| Compound | Symmetry | System | Theory | Remark | Result |
|---|---|---|---|---|---|
| P-4m2 AlInP2(100) [zincblende (110)] on I-4 BAsO4(100), fit 2 | - | - | r2SCAN+rVV10 with HSE06 band edges | - | VBO (AlInP2 relative to BAsO4) 4.50 eV; CBO (AlInP2 relative to BAsO4) -0.0605 eV |
| Cr(110)/bixbyite-type In2O3(110) interface | - | - | r2SCAN+rVV10 | this method failed a lab check: a work of adhesion's change between two substrates | work of separation 2.97 J/m²; work of adhesion (capped at twice the metal surface energy) 2.97 J/m²; θc 93 degrees |
| B4MoSc | P6/mmm | - | r²SCAN | - | average surface energy of the equilibrium crystal shape 2.28 J/m²; flatness of the Wulff construction 1; elongation of the equilibrium crystal shape 1.02; Wadell sphericity of the Wulff polyhedron 0.92; formation energy of a 5 nm nanoparticle -0.531 eV per atom |
| GaGeO3 | P-31m | F_O, in the growth that favours it most | r2SCAN with HSE06 band edges | - | defect formation energy at mid-gap 0.46 eV |
| Sr2Pd4BiAs3 | P-4m2 | - | r²SCAN | - | imaginary dielectric function ε2 (interband only) at 3 eV 5.4; imaginary dielectric function ε2 (interband only) at 5 eV 6.6 |
| RhCuAl2 | P4/mmm | - | r²SCAN | - | K0 174 GPa |
| Nb3S5 | P1 | - | r²SCAN | - | K0 89 GPa |
| C15H17ClCuN2O2 | P-1 | - | r2SCAN+rVV10 | - | conduction-band density-of-states effective mass 16 m₀; effective conduction band density of states (300 K) 1.6e+21 per cm³; energy separation to the next conduction band of the same spin 0.77 eV; mh* 27 m₀; m*_DOS,h 14 m₀; effective density of states at the valence band edge at 300 K 1.4e+21 per cm³ |